r2SCAN+rVV10 gives Na2InNpCl6 (R3) a ΔE_hull of 69 meV/atom, a cohesive energy of 3.77 eV per atom, a mass per unit volume of 3.59 g/cm^3 and an energy of formation including the spin-orbit interaction of -1.980 eV per atom.